DFT results

Li3Sc5Pt4Si4 in P-43m by r2SCAN meta-GGA -> cell volume (Z = 1) 244.6 Å³
SrCa3O4 in #221 by r2SCAN meta-GGA -> unit cell volume 117.6 Å³, number of formula units Z 1